DFT results

compound, space group, system, method, remark, result
HfTi2Pd4As4, Pm, electrons, r²SCAN+SOC, "The undoped crystal's own electrons and holes change the coefficient by 10 μV/K or more up to 10²¹ per cm³ at 300 K, up to 10²¹ at 600 K and up to 10²¹ at 900 K, and the second set's often at heavier doping and lower temperature too. Those values, of which some even have their sign reversed, hang on the overlap, and on giving electrons and holes the same relaxation time. r2SCAN can close a real gap. HSE06 gives these bands no gap", thermoelectric power (TEP) at 900 K with doping of 1e+18 per cubic centimetre 27 uV/K; thermoelectric power (TEP) at 900 K with doping of 1e+19 per cubic centimetre 27 uV/K; thermoelectric power (TEP) at 900 K with doping of 1e+20 per cubic centimetre 22 uV/K; thermoelectric power (TEP) at 900 K with doping of 1e+21 per cubic centimetre -13 uV/K
InF3, R-3c, electrons, HSE06+SOC, -, thermoelectric power (TEP) at 900 K with doping of 1e+18 per cubic centimetre -547 uV/K; thermoelectric power (TEP) at 900 K with doping of 1e+19 per cubic centimetre -350 uV/K; thermoelectric power (TEP) at 900 K with doping of 1e+20 per cubic centimetre -166 uV/K
LiTlHPO3, C2, electrons, HSE06+SOC, -, thermoelectric power (TEP) at 900 K with doping of 1e+18 per cubic centimetre -781 uV/K; thermoelectric power (TEP) at 900 K with doping of 1e+19 per cubic centimetre -583 uV/K; thermoelectric power (TEP) at 900 K with doping of 1e+20 per cubic centimetre -384 uV/K; thermoelectric power (TEP) at 900 K with doping of 1e+21 per cubic centimetre -184 uV/K
KAuF6, R-3m, electrons, HSE06+SOC, -, thermoelectric power (TEP) at 900 K with doping of 1e+18 per cubic centimetre -873 uV/K; thermoelectric power (TEP) at 900 K with doping of 1e+19 per cubic centimetre -674 uV/K; thermoelectric power (TEP) at 900 K with doping of 1e+20 per cubic centimetre -476 uV/K; thermoelectric power (TEP) at 900 K with doping of 1e+21 per cubic centimetre -276 uV/K
CaCuBi, P63/mmc, holes, r²SCAN+SOC, "The undoped crystal's own electrons and holes change the coefficient by 10 μV/K or more up to 10²⁰ per cm³ at 300 K, up to 10²⁰ at 600 K and up to 10²⁰ at 900 K, and the second set's often at heavier doping and lower temperature too. Those values, of which some even have their sign reversed, hang on the overlap, and on giving electrons and holes the same relaxation time. r2SCAN can close a real gap", thermoelectric power (TEP) at 900 K with doping of 1e+18 per cubic centimetre -50 uV/K; thermoelectric power (TEP) at 900 K with doping of 1e+19 per cubic centimetre -47 uV/K; thermoelectric power (TEP) at 900 K with doping of 1e+20 per cubic centimetre -17 uV/K
MoCa₃O₆, #148, n-type carriers, r²SCAN+SOC, -, thermoelectric power (TEP) at 900 K with doping of 1e+18 per cubic centimetre -803 uV/K; thermoelectric power (TEP) at 900 K with doping of 1e+19 per cubic centimetre -604 uV/K; thermoelectric power (TEP) at 900 K with doping of 1e+20 per cubic centimetre -406 uV/K; thermoelectric power (TEP) at 900 K with doping of 1e+21 per cubic centimetre -209 uV/K
barium orthothiosilicate, #62, n-type carriers, r²SCAN+SOC, -, thermoelectric power (TEP) at 900 K with doping of 1e+18 per cubic centimetre -692 uV/K; thermoelectric power (TEP) at 900 K with doping of 1e+19 per cubic centimetre -494 uV/K; thermoelectric power (TEP) at 900 K with doping of 1e+20 per cubic centimetre -299 uV/K; thermoelectric power (TEP) at 900 K with doping of 1e+21 per cubic centimetre -131 uV/K
C₆H₄CuN₅, #2, mobile holes (h⁺), HSE06+SOC, "The holes are so heavy that they may hop rather than move in bands, which the calculation assumes", thermoelectric power (TEP) at 900 K with doping of 1e+18 per cubic centimetre 800 uV/K; thermoelectric power (TEP) at 900 K with doping of 1e+19 per cubic centimetre 602 uV/K; thermoelectric power (TEP) at 900 K with doping of 1e+20 per cubic centimetre 403 uV/K; thermoelectric power (TEP) at 900 K with doping of 1e+21 per cubic centimetre 202 uV/K
Sb2Se2S, R-3m, electrons, r²SCAN+SOC, "The undoped crystal's own electrons and holes change the coefficient by 10 μV/K or more up to 10¹⁸ per cm³ at 300 K, up to 10¹⁹ at 600 K and up to 10¹⁹ at 900 K, and the second set's often at heavier doping and lower temperature too. Those values, of which some even have their sign reversed, hang on the gap, and on giving electrons and holes the same relaxation time. r2SCAN usually makes a gap too narrow. HSE06 gives these bands a gap of 0.18 eV", thermoelectric power (TEP) at 900 K with doping of 1e+19 per cubic centimetre -84 uV/K; thermoelectric power (TEP) at 900 K with doping of 1e+20 per cubic centimetre -136 uV/K
silver hexafluorotitanate, #136, n-type carriers, HSE06+SOC, "The electrons are so heavy that they may hop rather than move in bands, which the calculation assumes", thermoelectric power (TEP) at 900 K with doping of 1e+18 per cubic centimetre -838 uV/K; thermoelectric power (TEP) at 900 K with doping of 1e+19 per cubic centimetre -640 uV/K; thermoelectric power (TEP) at 900 K with doping of 1e+20 per cubic centimetre -441 uV/K; thermoelectric power (TEP) at 900 K with doping of 1e+21 per cubic centimetre -244 uV/K
Be₁₇Nb₂, #166, n-type carriers, r²SCAN+SOC, "The undoped crystal's own electrons and holes change the coefficient by 10 μV/K or more up to 10²¹ per cm³ at 300 K, up to 10²¹ at 600 K and up to 10²¹ at 900 K, and the second set's often at heavier doping and lower temperature too. Those values, of which some even have their sign reversed, hang on the overlap, and on giving electrons and holes the same relaxation time", thermoelectric power (TEP) at 900 K with doping of 1e+18 per cubic centimetre 11 uV/K; thermoelectric power (TEP) at 900 K with doping of 1e+19 per cubic centimetre 11 uV/K; thermoelectric power (TEP) at 900 K with doping of 1e+20 per cubic centimetre 11 uV/K; thermoelectric power (TEP) at 900 K with doping of 1e+21 per cubic centimetre 16 uV/K
ZrBa₂GeO₆, #225, mobile holes (h⁺), HSE06+SOC, -, thermoelectric power (TEP) at 900 K with doping of 1e+18 per cubic centimetre 847 uV/K; thermoelectric power (TEP) at 900 K with doping of 1e+19 per cubic centimetre 649 uV/K; thermoelectric power (TEP) at 900 K with doping of 1e+20 per cubic centimetre 451 uV/K; thermoelectric power (TEP) at 900 K with doping of 1e+21 per cubic centimetre 253 uV/K
InSe3, P1, electrons, HSE06+SOC, -, thermoelectric power (TEP) at 900 K with doping of 1e+18 per cubic centimetre -607 uV/K; thermoelectric power (TEP) at 900 K with doping of 1e+19 per cubic centimetre -411 uV/K; thermoelectric power (TEP) at 900 K with doping of 1e+20 per cubic centimetre -221 uV/K; thermoelectric power (TEP) at 900 K with doping of 1e+21 per cubic centimetre -67 uV/K
FeB-type hafnium monosilicide, #62, mobile holes (h⁺), r²SCAN+SOC, "The undoped crystal's own electrons and holes change the coefficient by 10 μV/K or more up to 10²¹ per cm³ at 300 K, up to 10²¹ at 600 K and up to 10²¹ at 900 K, and the second set's often at heavier doping and lower temperature too. Those values, of which some even have their sign reversed, hang on the overlap, and on giving electrons and holes the same relaxation time. HSE06 gives these bands no gap", thermoelectric power (TEP) at 900 K with doping of 1e+18 per cubic centimetre -30 uV/K; thermoelectric power (TEP) at 900 K with doping of 1e+19 per cubic centimetre -29 uV/K; thermoelectric power (TEP) at 900 K with doping of 1e+20 per cubic centimetre -27 uV/K; thermoelectric power (TEP) at 900 K with doping of 1e+21 per cubic centimetre 0 uV/K
P, P-3m1, electrons, r²SCAN+SOC, "The undoped crystal's own electrons and holes change the coefficient by 10 μV/K or more up to 10¹⁹ per cm³ at 600 K and up to 10²⁰ at 900 K, and the second set's often at heavier doping and lower temperature too. Those values hang on the gap, and on giving electrons and holes the same relaxation time. r2SCAN usually makes a gap too narrow. HSE06 gives these bands a gap of 0.81 eV", thermoelectric power (TEP) at 900 K with doping of 1e+18 per cubic centimetre -139 uV/K; thermoelectric power (TEP) at 900 K with doping of 1e+19 per cubic centimetre -187 uV/K; thermoelectric power (TEP) at 900 K with doping of 1e+20 per cubic centimetre -278 uV/K; thermoelectric power (TEP) at 900 K with doping of 1e+21 per cubic centimetre -140 uV/K
calcium carbodiimide, #166, n-type carriers, r²SCAN+SOC, -, thermoelectric power (TEP) at 900 K with doping of 1e+18 per cubic centimetre -590 uV/K; thermoelectric power (TEP) at 900 K with doping of 1e+19 per cubic centimetre -393 uV/K; thermoelectric power (TEP) at 900 K with doping of 1e+20 per cubic centimetre -210 uV/K; thermoelectric power (TEP) at 900 K with doping of 1e+21 per cubic centimetre -115 uV/K
Sn2O(CN2), Pccn, electrons, r²SCAN+SOC, -, thermoelectric power (TEP) at 900 K with doping of 1e+18 per cubic centimetre -639 uV/K; thermoelectric power (TEP) at 900 K with doping of 1e+19 per cubic centimetre -442 uV/K; thermoelectric power (TEP) at 900 K with doping of 1e+20 per cubic centimetre -253 uV/K; thermoelectric power (TEP) at 900 K with doping of 1e+21 per cubic centimetre -107 uV/K
Y₂TeS₂, #71, mobile holes (h⁺), HSE06+SOC, -, thermoelectric power (TEP) at 900 K with doping of 1e+18 per cubic centimetre 734 uV/K; thermoelectric power (TEP) at 900 K with doping of 1e+19 per cubic centimetre 536 uV/K; thermoelectric power (TEP) at 900 K with doping of 1e+20 per cubic centimetre 342 uV/K; thermoelectric power (TEP) at 900 K with doping of 1e+21 per cubic centimetre 164 uV/K
PtPd₂MgO₆, #65, mobile holes (h⁺), HSE06+SOC, -, thermoelectric power (TEP) at 900 K with doping of 1e+18 per cubic centimetre 160 uV/K; thermoelectric power (TEP) at 900 K with doping of 1e+19 per cubic centimetre 189 uV/K; thermoelectric power (TEP) at 900 K with doping of 1e+20 per cubic centimetre 268 uV/K; thermoelectric power (TEP) at 900 K with doping of 1e+21 per cubic centimetre 118 uV/K
Tl3BiCl6, P42/m, electrons, r²SCAN+SOC, -, thermoelectric power (TEP) at 900 K with doping of 1e+18 per cubic centimetre -634 uV/K; thermoelectric power (TEP) at 900 K with doping of 1e+19 per cubic centimetre -436 uV/K; thermoelectric power (TEP) at 900 K with doping of 1e+20 per cubic centimetre -243 uV/K; thermoelectric power (TEP) at 900 K with doping of 1e+21 per cubic centimetre -71 uV/K
Zr₂HfSe₆, #164, mobile holes (h⁺), r²SCAN+SOC, "The undoped crystal's own electrons and holes change the coefficient by 10 μV/K or more up to 10¹⁸ per cm³ at 600 K and up to 10¹⁹ at 900 K, and the second set's often at heavier doping and lower temperature too. Those values hang on the gap, and on giving electrons and holes the same relaxation time. r2SCAN usually makes a gap too narrow. HSE06 gives these bands a gap of 0.82 eV", thermoelectric power (TEP) at 900 K with doping of 1e+18 per cubic centimetre 27 uV/K; thermoelectric power (TEP) at 900 K with doping of 1e+19 per cubic centimetre 196 uV/K; thermoelectric power (TEP) at 900 K with doping of 1e+20 per cubic centimetre 244 uV/K; thermoelectric power (TEP) at 900 K with doping of 1e+21 per cubic centimetre 86 uV/K
Ag2ZnSiS4, Pc, holes, HSE06+SOC, -, thermoelectric power (TEP) at 900 K with doping of 1e+18 per cubic centimetre 770 uV/K; thermoelectric power (TEP) at 900 K with doping of 1e+19 per cubic centimetre 572 uV/K; thermoelectric power (TEP) at 900 K with doping of 1e+20 per cubic centimetre 377 uV/K; thermoelectric power (TEP) at 900 K with doping of 1e+21 per cubic centimetre 201 uV/K
Ta₂Ba₂O₇, #63, n-type carriers, HSE06+SOC, -, thermoelectric power (TEP) at 900 K with doping of 1e+18 per cubic centimetre -717 uV/K; thermoelectric power (TEP) at 900 K with doping of 1e+19 per cubic centimetre -519 uV/K; thermoelectric power (TEP) at 900 K with doping of 1e+20 per cubic centimetre -324 uV/K; thermoelectric power (TEP) at 900 K with doping of 1e+21 per cubic centimetre -146 uV/K
Hf₅Ba₆S₁₆, #139, mobile holes (h⁺), r²SCAN+SOC, "The undoped crystal's own electrons and holes change the coefficient by 10 μV/K or more up to 10¹⁹ per cm³ at 900 K, and the second set's often at heavier doping and lower temperature too. Those values, of which some even have their sign reversed, hang on the gap, and on giving electrons and holes the same relaxation time. r2SCAN usually makes a gap too narrow. HSE06 gives these bands a gap of 1.32 eV", thermoelectric power (TEP) at 900 K with doping of 1e+18 per cubic centimetre -24 uV/K; thermoelectric power (TEP) at 900 K with doping of 1e+19 per cubic centimetre 520 uV/K; thermoelectric power (TEP) at 900 K with doping of 1e+20 per cubic centimetre 351 uV/K; thermoelectric power (TEP) at 900 K with doping of 1e+21 per cubic centimetre 156 uV/K
double perovskite barium dysprosium niobate, -, n-type carriers, hybrid DFT (HSE06), -, thermoelectric power (TEP) at 900 K with doping of 1e+18 per cubic centimetre -766 uV/K; thermoelectric power (TEP) at 900 K with doping of 1e+19 per cubic centimetre -568 uV/K; thermoelectric power (TEP) at 900 K with doping of 1e+20 per cubic centimetre -370 uV/K; thermoelectric power (TEP) at 900 K with doping of 1e+21 per cubic centimetre -174 uV/K
Pd₂CaF₆, #15, mobile holes (h⁺), r²SCAN+SOC, "The undoped crystal's own electrons and holes change the coefficient by 10 μV/K or more up to 10¹⁹ per cm³ at 900 K, and the second set's often at heavier doping and lower temperature too. Those values hang on the gap, and on giving electrons and holes the same relaxation time. r2SCAN usually makes a gap too narrow. HSE06 gives these bands a gap of 2.71 eV", thermoelectric power (TEP) at 900 K with doping of 1e+18 per cubic centimetre 239 uV/K; thermoelectric power (TEP) at 900 K with doping of 1e+19 per cubic centimetre 507 uV/K; thermoelectric power (TEP) at 900 K with doping of 1e+20 per cubic centimetre 362 uV/K; thermoelectric power (TEP) at 900 K with doping of 1e+21 per cubic centimetre 163 uV/K
SrZn2As2, P-3m1, holes, r²SCAN+SOC, "The undoped crystal's own electrons and holes change the coefficient by 10 μV/K or more up to 10¹⁹ per cm³ at 900 K, and the second set's often at heavier doping and lower temperature too. Those values hang on the gap, and on giving electrons and holes the same relaxation time. r2SCAN usually makes a gap too narrow. HSE06 gives these bands a gap of 1.05 eV", thermoelectric power (TEP) at 900 K with doping of 1e+18 per cubic centimetre 68 uV/K; thermoelectric power (TEP) at 900 K with doping of 1e+19 per cubic centimetre 362 uV/K; thermoelectric power (TEP) at 900 K with doping of 1e+20 per cubic centimetre 200 uV/K; thermoelectric power (TEP) at 900 K with doping of 1e+21 per cubic centimetre 84 uV/K
LaCuSe2, P21/c, holes, r²SCAN+SOC, -, thermoelectric power (TEP) at 900 K with doping of 1e+18 per cubic centimetre 614 uV/K; thermoelectric power (TEP) at 900 K with doping of 1e+19 per cubic centimetre 422 uV/K; thermoelectric power (TEP) at 900 K with doping of 1e+20 per cubic centimetre 240 uV/K; thermoelectric power (TEP) at 900 K with doping of 1e+21 per cubic centimetre 112 uV/K
ZrPtBa₂O₆, #225, mobile holes (h⁺), r²SCAN+SOC, -, thermoelectric power (TEP) at 900 K with doping of 1e+18 per cubic centimetre 815 uV/K; thermoelectric power (TEP) at 900 K with doping of 1e+19 per cubic centimetre 616 uV/K; thermoelectric power (TEP) at 900 K with doping of 1e+20 per cubic centimetre 418 uV/K; thermoelectric power (TEP) at 900 K with doping of 1e+21 per cubic centimetre 221 uV/K
Be₄TeO₇, #216, mobile holes (h⁺), HSE06+SOC, -, thermoelectric power (TEP) at 900 K with doping of 1e+18 per cubic centimetre 850 uV/K; thermoelectric power (TEP) at 900 K with doping of 1e+19 per cubic centimetre 652 uV/K; thermoelectric power (TEP) at 900 K with doping of 1e+20 per cubic centimetre 453 uV/K; thermoelectric power (TEP) at 900 K with doping of 1e+21 per cubic centimetre 256 uV/K
triclinic magnesium pyrovanadate, -, n-type carriers, HSE06+SOC, "The electrons are so heavy that they may hop rather than move in bands, which the calculation assumes", thermoelectric power (TEP) at 900 K with doping of 1e+18 per cubic centimetre -828 uV/K; thermoelectric power (TEP) at 900 K with doping of 1e+19 per cubic centimetre -629 uV/K; thermoelectric power (TEP) at 900 K with doping of 1e+20 per cubic centimetre -431 uV/K; thermoelectric power (TEP) at 900 K with doping of 1e+21 per cubic centimetre -233 uV/K
Bi₄Te₅S, #8, n-type carriers, HSE06+SOC, -, thermoelectric power (TEP) at 900 K with doping of 1e+18 per cubic centimetre -15 uV/K; thermoelectric power (TEP) at 900 K with doping of 1e+19 per cubic centimetre -34 uV/K; thermoelectric power (TEP) at 900 K with doping of 1e+20 per cubic centimetre -94 uV/K